First-principles data

formula & symmetry & method & result \\
\hline
Dion–Jacobson KCa2Nb3O10 & P21/m, #11 & r2SCAN & electron mass (along b) 0.38 m_e; electron mass (along a) 0.39 m_e \\
KCu2InCl8 & P-1, #2 & r²SCAN+rVV10 & electron mass (at 6° from b) 8.6 m_e; electron mass (at 9° from c) 10 m_e \\
SrSc2Se4 & Cmcm & r²SCAN+rVV10 & electron mass (along a) 0.32 m_e; electron mass (along b) 0.78 m_e; electron mass (along c) 1.3 m_e \\
SrAl2Cm2O7 & I4/mmm, #139 & r2SCAN & electron mass (in the ab plane) 1.3 m_e; electron mass (along c) 2.9 m_e \\